Computed values

We ran r2SCAN+rVV10 on BaGaSb (P3m1) and found that its quadrupole coupling size (Ga) is 13.2 MHz, its highest NQR line (Ga) is 6.59 MHz, its field gradient Vzz (Sb) is -11.1 ×10²¹ V/m², its field gradient's asymmetry (Sb) is 0.00, its quadrupole coupling size (Sb) is 146 MHz and its highest NQR line (Sb) is 43.7 MHz.

We ran r2SCAN on O$_{4}$RuTi (Cmmm) and found that its quadrupole coupling size (Ru) is 224 MHz and its highest NQR line (Ru) is 67.2 MHz.

When ScTiAg (P4/nmm) is calculated with r2SCAN, the quadrupole coupling size (Ti) is 21.8 MHz, the highest NQR line (Ti) is 4.66 MHz, the field gradient Vzz (Ag) is -5.92 ×10²¹ V/m² and the field gradient's asymmetry (Ag) is 0.04.

When BaSrCdSb2 (Cmc21) is calculated with r2SCAN+rVV10, the quadrupole coupling size (Sr) is 18.4 MHz, the highest NQR line (Sr) is 3.05 MHz, the field gradient Vzz (Cd) is 4.34 ×10²¹ V/m² and the field gradient's asymmetry (Cd) is 0.84.

We ran r2SCAN on ClF$_{2}$Rb (P6$_{3}$/mmc) and found that its quadrupole coupling size (Cl) is 144 MHz, its highest NQR line (Cl) is 71.9 MHz, its field gradient Vzz (F) is 22.2 ×10²¹ V/m² and its field gradient's asymmetry (F) is 0.00.

We ran r2SCAN on Sr2Zn2Al (Immm) and found that its quadrupole coupling size (Zn) is 11.6 MHz, its highest NQR line (Zn) is 3.28 MHz, its field gradient Vzz (Al) is 1.55 ×10²¹ V/m², its field gradient's asymmetry (Al) is 0.12, its quadrupole coupling size (Al) is 5.49 MHz and its highest NQR line (Al) is 1.64 MHz.

We ran r2SCAN on EuFMnSb (P4/nmm) and found that its quadrupole coupling size (Mn) is 6.12 MHz, its highest NQR line (Mn) is 1.80 MHz, its field gradient Vzz (Sb) is -3.44 ×10²¹ V/m², its field gradient's asymmetry (Sb) is 0.28, its quadrupole coupling size (Sb) is 45.2 MHz and its highest NQR line (Sb) is 13.4 MHz.

When Ca$_{2}$Cu$_{9}$La (R$\bar{3}$m) is calculated with r2SCAN, the quadrupole coupling size (La) is 61.7 MHz and the highest NQR line (La) is 13.2 MHz.